At the MS-B86bl level, TiFe4In [F-43m] (remark: doubtful) shows a magnetic moment per formula unit of 6.97 μB.
According to r²SCAN+U, Cs4NiOF4 [I4/mmm] has a net moment of 0.00 μB/formula unit.
At the PBE level, Ba2LaNbO6 [C2/m] shows a total magnetic moment of 0.00 μB per formula unit.
According to r2SCAN, Ni4Cu5 [I4/mmm] has a magnetic moment per formula unit of 0.00 μB.
At the r2SCAN level, Ca2Rh3Si [R-3m] shows a magnetic moment of 0.00 μB/formula unit.
At the PBEsol level, V2MnRu3 [P4/mmm] (remark: not the ground state) shows a total magnetic moment of 4.26 μB per formula unit.
According to r2SCAN, Rh4Zn3Sn [Im-3m] has a magnetic moment of 0.00 μB per formula unit.
At the r²SCAN+rVV10 level, CaBiO2Cl [P2_1/m] shows a total magnetic moment of 0.00 μB per formula unit.
According to vdW-DF-cx, IrMn [C2/m] has a net moment of 0.00 μB/formula unit.
According to r2SCAN, Pt2AuGa4Al2 [P-3m1] has a net magnetic moment of 0.00 μB/formula unit.
According to r²SCAN+rVV10, SrCa5O6 [C2/m] has a magnetic moment of 0.00 μB per formula unit.
At the r2SCAN level, NaTcP2 [P6_3/mmc] shows a magnetic moment of 0.00 μB/formula unit.
According to r2SCAN, SrMn2Sb2 [P-3m1] (remark: not the ground state; doubtful: it relaxed to a cell whose proportions differ from the given one's by over 8%) has a magnetic moment per formula unit of 9.88 μB.
At the r2SCAN level, Sm3Co2Ge3 [Cmcm] (remark: 4f moments left out) shows a net moment of 0.00 μB/formula unit.
According to r2SCAN, Ba2MgNpO6 [Fm-3m] has a net magnetic moment of 0.00 μB per formula unit.
At the r2SCAN level, Fe4Ga [I4/m] shows a magnetic moment of 9.99 μB per formula unit.
At the r2SCAN level, MgInO(BO3) warwickite shows a total magnetic moment of 0.00 μB per formula unit.
According to r2SCAN, Ba8TiW16O51(TeO3)7 [Cm] has a net moment of 0.00 μB/formula unit.
According to r2SCAN, NdMg5Bi4 [P-3m1] (remark: 4f moments left out) has a magnetic moment of 0.00 μB/formula unit.
According to r2SCAN, eta-Mo3Fe3N [Fd-3m] has a total magnetic moment per formula unit of 8.45 μ_B.
At the r²SCAN+U level, K2FeVBr6 [P2_1/c] shows a magnetic moment of 7.0 μB/formula unit.
According to r2SCAN, Ru2RhCo [Pmm2] has a net moment per formula unit of 0.00 μB.
According to r²SCAN+rVV10, C15 LaRu2 [Fd-3m] has a total magnetic moment per formula unit of 0.31 μB.
According to r²SCAN+rVV10, Co2TeSe3 [C2/m] has a total magnetic moment of 0.00 μB/formula unit.